Simulation summary

* PuLiCsSe3 in Cmcm, orthorhombic: r2SCAN+rVV10 me*[001] 2.9 m_e, effective electron mass in the a direction 8.1 m_e
* Ag2GeO3 in Cmc2_1, orthorhombic: DFT-r2SCAN electron effective mass along b 0.31 m_e, me*[001] 0.32 m_e, effective electron mass in the a direction 0.44 m_e
* PrGdCu2O2Se2 in P4mm: DFT-r2SCAN effective mass of electrons in the (001) plane 0.29 m_e, me*[001] 0.45 m_e
* SnGeMoO6 in P4_2nm, tetragonal: DFT-r2SCAN effective mass of electrons in the (001) plane 9.9 m_e, me*[001] 6.3 m_e
* RuGaLi4O6 in C2, monoclinic: DFT-r2SCAN electron effective mass along b 2.5 m_e, me* at 3° from a 7.7 m_e, conduction-band effective mass at 3° from the normal to the (001) plane 20 m_e
* WNbSr2N5 in Cmc2_1, orthorhombic: DFT-r2SCAN effective electron mass in the a direction 1.1 m_e, me*[001] 2.2 m_e, electron effective mass along b 3.8 m_e
* IrRhCaP2 in P3_221, trigonal: DFT-r2SCAN effective mass of electrons in the (001) plane 1.4 m_e, me*[001] 0.99 m_e
* Rb6Si10O23 in P-62m, hexagonal: DFT-r2SCAN effective mass of electrons in the (001) plane 0.49 m_e, me*[001] 0.52 m_e
* CdCuF4 in I4/mcm, tetragonal: DFT-r2SCAN effective mass of electrons in the (001) plane 41 m_e
* Ra2Cu2PuS5 in C2/m: r2SCAN+rVV10 effective mass mn* for electrons 2° away from the c axis 3.6 m_e, electron effective mass along b 5.7 m_e, CB effective mass me* at 2° from the a* direction 19 m_e
* MnH2C6O4S in C2/c, monoclinic: r2SCAN+rVV10 me* (⊥ ab) 4.5 m_e, electron effective mass along b 9.4 m_e, effective electron mass in the a direction 12 m_e
* ordered Mg0.2Cd0.8O in I-4, tetragonal: DFT-r2SCAN effective mass of electrons in the (001) plane 0.17 m_e, me*[001] 0.17 m_e
* Tl2MnNp2Se6 in C2/m: r2SCAN+rVV10 me* at 9° from a 8.1 m_e, electron effective mass along b 9.9 m_e, conduction-band effective mass at 9° from the normal to the (001) plane 23 m_e
* Nb4Mn6MgO18 in P3, trigonal: r2SCAN+U effective mass of electrons in the (001) plane 6.2 m_e
* ZrSrCl6 in R-3, rhombohedral: r2SCAN+rVV10 effective mass of electrons in the (001) plane 4.5 m_e, me*[001] 6.1 m_e
* Rh2O3 in Pbca, orthorhombic: DFT-r2SCAN electron effective mass along b 0.94 m_e, effective electron mass in the a direction 1.8 m_e, me*[001] 4.5 m_e
* C28H28CoN2O12 in P-1, triclinic: r2SCAN+rVV10 effective mass of electrons at an angle of 10° to [110] 4.6 m_e, effective mass of electrons at an angle of 9° to [1−10] 19 m_e, conduction-band effective mass at 8° from the normal to the (001) plane 32 m_e
* KNiVO4·H2O in Pmn2_1, orthorhombic: r2SCAN+U me*[001] 11 m_e, electron effective mass along b 24 m_e, effective electron mass in the a direction 31 m_e
* lambda-PrBO3: DFT-r2SCAN effective electron mass in the a direction 1.1 m_e, electron effective mass along b 2.0 m_e, me*[001] 6.0 m_e
* VNa2CsSe4 in I-42m, tetragonal: r2SCAN+rVV10 effective mass of electrons in the (001) plane 1.4 m_e, me*[001] 0.98 m_e
* Pr5Si3N9 in Cmce: DFT-r2SCAN electron effective mass along b 0.84 m_e, me*[001] 1.7 m_e, effective electron mass in the a direction 5.7 m_e
* MgCd3Cl8 in R-3m: r2SCAN+rVV10 effective mass of electrons in the (001) plane 0.38 m_e, me*[001] 0.46 m_e
* Mg3Na2Cl8 in R-3m, rhombohedral: DFT-r2SCAN effective mass of electrons in the (001) plane 0.40 m_e, me*[001] 0.42 m_e
* Na3LiTh2Se6 in C2/m: r2SCAN+rVV10 me* along [101] 0.68 m_e, electron effective mass along b 0.77 m_e, me* along [10−1] 1.4 m_e